{"compound": "ZrNi2Si2", "space_group": "I4/mmm", "system": "interstitial Fe", "method": "DFT (r2SCAN)", "remark": "with one Ni atom pushed out of its site", "change in cell volume induced by one extra iron atom [Å³]": 15.9}
{"compound": "SrGa4O7", "space_group": "C2/c", "system": "Fe at an interstitial site (Fe_{i})", "method": "DFT (r2SCAN)", "change in cell volume induced by one extra iron atom [Å³]": 12.0, "change in the cell's net magnetic moment due to a single iron interstitial [Bohr magnetons]": 3.08}